Simulation summary

According to r2SCAN, a neutral I-on-Br antisite in a sheet of Bi2O2BrI (24-atom cell, from the pure elements) has an energy of formation of 0.48 eV.

According to PET-OMAD-S (machine-learned potential), a neutral vacant Al site (VAl) (next to 9 Al and 3 W) in WAl₅ (space group P1̄) (36-atom host supercell, W-rich regime) has an energy of formation of 1.16 eV.

At the PBEsol level, a neutral As vacancy (site 2 of 2) in In3PAs2 (space group P21) (24-atom cell, from the pure elements) shows an energy of formation of 2.25 eV.

According to PBEsol, a neutral Pd-on-P antisite (PdP) (4-fold site) in Ca₂Pd₇GaP₃ (space group I4̄m2) (26-atom supercell, referenced to the pure elements) has an energy of formation of 2.95 eV.